First-principles data

With r2SCAN with spin–orbit coupling, we obtain for BaZnSn (space group P63/mmc) (remark: The undoped crystal's own electrons and holes change the coefficient by 10 μV/K or more up to 10²⁰ per cm³ at 300 K, up to 10²⁰ at 600 K and up to 10²¹ at 900 K, and the second set's often at heavier doping and lower temperature too. Those values, of which some even have their sign reversed, hang on the overlap, and on giving electrons and holes the same relaxation time. r2SCAN can close a real gap) an intrinsic thermopower at 300 K with a scattering rate proportional to the density of states of 16 μV K⁻¹, an intrinsic thermopower at 600 K with a scattering rate proportional to the density of states of 32 μV K⁻¹ and an intrinsic thermopower at 900 K with a scattering rate proportional to the density of states of 36 μV K⁻¹.

With r2SCAN with spin–orbit coupling, we obtain for Ag3In(AsO4)2 (space group C2/m) (remark: The undoped crystal's own electrons and holes change the coefficient by 10 μV/K or more up to 10¹⁸ per cm³ at 600 K and up to 10¹⁹ at 900 K, and the second set's often at heavier doping and lower temperature too. Those values, of which some even have their sign reversed, hang on the gap, and on giving electrons and holes the same relaxation time. r2SCAN usually makes a gap too narrow. HSE06 gives these bands a gap of 2.00 eV) an intrinsic thermopower at 600 K with a scattering rate proportional to the density of states of -638 μV K⁻¹ and an intrinsic thermopower at 900 K with a scattering rate proportional to the density of states of -416 μV K⁻¹.